crystal, symmetry, method, result
Sn4Cd4SeSTe6, P-1, r2SCAN, unit cell volume 456.5 Å³; number of formula units Z 1
Ga4H4Li3Rb, "Pm, #6", r2SCAN, volume of the unit cell 224.2 Å³; number of atoms in the cell 12
Sc2Ni2Zn, P4/m, r2SCAN, unit cell volume 157.5 Å³; number of atoms in the cell 10
Y3Fe4Ga4, I-43m, PBEsol, unit-cell volume (Z = 2) 381.3 Å³; volume per atom 17.33 Å³
AsPZn, "I212121, #24", HSE06, cell volume V (Z = 4) 241.8 Å³; volume per atom 20.15 Å³
BaCaS2, "R-3m, #166", PBEsol, volume of the unit cell (hexagonal axes) 322.0 Å³; number of atoms in the cell 12
AlGa2InN3P, "Pm, #6", RPBE, cell volume V 119.7 Å³; number of atoms in the cell 8; volume per atom 14.97 Å³
Cs9Mo6Re5O40, P1, r2SCAN, conventional cell volume (Z = 1) 1303 Å³
B4PrRh4, "P42/nmc, #137", r2SCAN, unit-cell volume (Z = 2) 215.6 Å³; volume per atom 11.98 Å³
AlMg5, "P-62m, #189", r2SCAN, unit cell volume (Z = 1) 127.6 Å³
NaAt·2H2O, "P-1, #2", r2SCAN+rVV10, cell volume V 249.6 Å³; number of formula units Z 2
CuSeSn6Te, "P-6, #174", SevenNet-l3i5 (machine-learned potential), volume of the unit cell (9 atoms) 240.9 Å³
As4Sn5Sr, "P2/m, #10", r2SCAN, cell volume V (10 atoms) 269.9 Å³; volume per atom 26.99 Å³
silicon, -, LDA, volume of the conventional unit cell 156.5 Å³; number of atoms in the cell 8
manganese germanium diphosphide, "I-42d, #122", vdW-DF2, unit-cell volume 353.3 Å³; number of formula units Z 4; volume per atom 22.08 Å³
Ca3La2Pt4, "P21/c, #14", r2SCAN, volume of the unit cell (Z = 2) 442.3 Å³